Calculated properties

ordered CdTe₀.₇₅Se₀.₂₅ (Pmm2, orthorhombic) by r²SCAN+rVV10 -> gap slope with pressure 55.3 meV/GPa, computed gap slope with log volume -2.49 eV, computed least direct gap slope with log volume -2.49 eV, hydrostatic bulk modulus 45.0 GPa
Y₂VAsO₈ (I4̄m2, tetragonal) by r²SCAN -> formation energy -3.00 eV/atom
TbFe4P12 (Im-3), (100) surface, ending in 4 P over 4 Fe by r²SCAN -> work function 4.91 eV
wurtzite AlN (P6₃mc, hexagonal), v(Al)–O(N) complex by PBE0 (remark: v_Al can rearrange into a lower defect) -> binding energy (positive if they attract) (O_N(+1) + v_Al(0) → O_N–v_Al(+1)) 1.32 eV, binding energy (positive if they attract) (O_N(+1) + v_Al(-1) → O_N–v_Al(0)) 2.15 eV, binding energy (positive if they attract) (O_N(+1) + v_Al(-2) → O_N–v_Al(-1)) 2.60 eV, binding energy (positive if they attract) (O_N(+1) + v_Al(-3) → O_N–v_Al(-2)) 3.02 eV
Ca₂MgRuO₆ (P2₁/c, monoclinic) by HSE06 -> computed band gap 0.78 eV
orthorhombic TbVO₃ by r²SCAN+U -> rms displacement at 298 K (Tb, a) 0.060 Å, rms displacement at 298 K (Tb, b) 0.067 Å, rms displacement at 298 K (Tb, c) 0.066 Å, rms displacement at 298 K (V, a) 0.056 Å, rms displacement at 298 K (V, b) 0.056 Å, rms displacement at 298 K (V, c) 0.057 Å
Ba₃FeIr₂O₉ (P6₃/mmc, hexagonal) by r²SCAN+U -> vibrational free energy (50 K) 53 meV/atom, vibrational free energy (100 K) 51 meV/atom, vibrational free energy (200 K) 38 meV/atom, vibrational free energy (298 K) 17 meV/atom, vibrational free energy (600 K) -86 meV/atom, vibrational free energy (1000 K) -279 meV/atom
Ba4TiIr3O12 (R-3m) by r²SCAN -> mean Bader charge (Ba) 1.62 e, mean Bader charge (Ti) 2.30 e, mean Bader charge (Ir) 1.65 e, mean Bader charge (O) -1.14 e
BaCuCmS₃ (Cmcm, orthorhombic) by r²SCAN -> energy above hull 0.0 meV/atom, cohesive energy 5.01 eV/atom, density 6.30 g/cm³, net moment 0.00 μB per formula unit, formation energy with spin-orbit coupling -1.906 eV/atom
Mn5Si3-type Y₅Si₃ by r²SCAN -> bulk modulus 75 GPa
MgS (R3m, rhombohedral) by r²SCAN (remark: signs depend on the cell's orientation) -> ions' part of the Pockels coefficient (r33) 0.99 pm/V, ions' part of the Pockels coefficient (r13) -0.43 pm/V, ions' part of the Pockels coefficient (r51) -0.40 pm/V, ions' part of the Pockels coefficient (r22) -0.19 pm/V
CdAlAsSe (R3m), Mg on Al's site, in the growth that favours it most by r²SCAN+rVV10 with HSE06 band edges -> formation energy with Fermi level in mid gap 0.83 eV
C₂P₄O₄S₄F₄ (P2/c, monoclinic) by r²SCAN+rVV10 -> field gradient Vzz (C) -3.92 ×10²¹ V/m², field gradient's asymmetry (C) 0.96
Y2O2(CN2) (P-3m1), holes by HSE06 + spin-orbit coupling -> Seebeck coefficient at 900 K (doping 1e+18 per cm³) 834 μV/K, Seebeck coefficient at 900 K (doping 1e+19 per cm³) 635 μV/K, Seebeck coefficient at 900 K (doping 1e+20 per cm³) 437 μV/K, Seebeck coefficient at 900 K (doping 1e+21 per cm³) 239 μV/K
KNaWS₄ (P2₁/m, monoclinic) by r²SCAN+rVV10 -> hole mass (along b) 0.61 m_e, hole mass (at 16° from the normal to the bc plane) 4.6 m_e, hole mass (at 16° from c) 11 m_e
AgSn₂GeAs₄ (I4̄2m, tetragonal) by r²SCAN+rVV10 -> absorption of a small sphere in water (400 to 700 nm) 9.8 μm²/μm³, absorption of a small sphere in water (700 to 1350 nm) 6.9 μm²/μm³